Simulation summary

| crystal | space group | theory | result |
|---|---|---|---|
| LaNi2SnP | P4/nmm | r2SCAN meta-GGA | states at Fermi level with spin-orbit coupling 0.58 per eV per atom |
| LaRuIr2Ga4 | R-3m | r2SCAN meta-GGA | states at Fermi level with spin-orbit coupling 0.38 per eV per atom |
| BaHg2Tl2 | P42/mnm | r2SCAN meta-GGA | states at Fermi level with spin-orbit coupling 0.44 per eV per atom |
| BaSrPtO4 | I4mm | r2SCAN meta-GGA | states at Fermi level with spin-orbit coupling 0.10 per eV per atom |
| U2Pd2Sn | P4/mbm | r2SCAN meta-GGA | states at Fermi level with spin-orbit coupling 0.94 per eV per atom |
| Ba2Pd3InSb4 | P-4m2 | r2SCAN+rVV10 | states at Fermi level with spin-orbit coupling 0.38 per eV per atom |
| Au5Zn5Ga2 | P-1 | r2SCAN meta-GGA | states at Fermi level with spin-orbit coupling 0.28 per eV per atom |
| LaIrGe | P213 | r2SCAN meta-GGA | states at Fermi level with spin-orbit coupling 0.28 per eV per atom |
| AgNiPtO4 | Imma | r2SCAN+U | states at Fermi level with spin-orbit coupling 0.25 per eV per atom |
| Pd3Sn2Ge | P21/m | r2SCAN meta-GGA | states at Fermi level with spin-orbit coupling 0.32 per eV per atom |
| Ti2CrIr | Fm-3m | r2SCAN meta-GGA | states at Fermi level with spin-orbit coupling 0.66 per eV per atom; cohesive energy with spin-orbit coupling 5.37 eV/atom |
| Pt15Zn4Sb | P4/mmm | r2SCAN meta-GGA | states at Fermi level with spin-orbit coupling 0.83 per eV per atom |
| BiCuS | Pnma | r2SCAN meta-GGA | states at Fermi level with spin-orbit coupling 0.08 per eV per atom |
| Ti2Te | Cmcm | r2SCAN meta-GGA | states at Fermi level with spin-orbit coupling 0.60 per eV per atom |
| Pt5Ga3 | Pbam | r2SCAN meta-GGA | states at Fermi level with spin-orbit coupling 0.30 per eV per atom |
| CeNpSe2S | Cmcm | r2SCAN+rVV10 | states at Fermi level with spin-orbit coupling 0.10 per eV per atom |
| ScTa2Co9 | R-3m | r2SCAN meta-GGA | states at Fermi level with spin-orbit coupling 1.06 per eV per atom; cohesive energy with spin-orbit coupling 5.15 eV/atom |
| Ca5PuTe6 | C2/m | r2SCAN+rVV10 | states at Fermi level with spin-orbit coupling 0.45 per eV per atom |
| Hf7S12 | P-1 | r2SCAN meta-GGA | states at Fermi level with spin-orbit coupling 0.30 per eV per atom; cohesive energy with spin-orbit coupling 5.84 eV/atom |
| InSn2S3 | Immm | r2SCAN meta-GGA | states at Fermi level with spin-orbit coupling 0.22 per eV per atom |
| PuAgCd | P-6m2 | r2SCAN meta-GGA | states at Fermi level with spin-orbit coupling 0.99 per eV per atom |
| Hf2TiAgC | P4/mmm | r2SCAN meta-GGA | states at Fermi level with spin-orbit coupling 0.41 per eV per atom |
| Ta2PtSe2S4 | C2/m | r2SCAN+rVV10 | states at Fermi level with spin-orbit coupling 0.13 per eV per atom |
| Fr4RbHg3F12 | Im-3m | r2SCAN meta-GGA | states at Fermi level with spin-orbit coupling 0.27 per eV per atom |